YFe₄Si₆ (I-42m)
functional: r2SCAN
Fermi-level density of states: 0.036 per eV per atom

Ba3CaIr2O9 (P-3m1)
functional: r2SCAN
Ir spin moment magnitude (with SOC): 0.73 Bohr magnetons

MoTe₂ (P-6m2)
functional: r2SCAN and r2SCAN+rVV10
remark: signs depend on the cell's orientation
ionic contribution to the clamped EO tensor element r22: -0.03 pm/V

hexagonal AuSn (10-10) on tetragonal Sr₃Ti₂O₇ (001)
functional: r2SCAN+rVV10
closest atomic contact across the interface: 2.10 Å
interface dipole potential step ΔV: 2.64 eV

BaGa₂O₄ (P6₃)
functional: r2SCAN
energy spacing of the two uppermost valence bands: 0.00 eV

BaHfSi₃O₉ (P-6c2), at 600 K
functional: r2SCAN
intragrain lattice thermal conductivity along a for a grain size of 100 nm: 1.2 W m⁻¹ K⁻¹
b-axis κph within one 100 nm crystallite: 1.2 W m⁻¹ K⁻¹
c-axis lattice thermal conductivity of a single 100 nm grain: 1.7 W m⁻¹ K⁻¹

Ag₂S₂O₇ (P-1)
functional: r2SCAN
atomic volume: 13.4 Å³ per atom

Ba₆PtRu₂O₁₂Cl₂ (P-3m1)
functional: r2SCAN
Curie–Weiss temperature: -47 K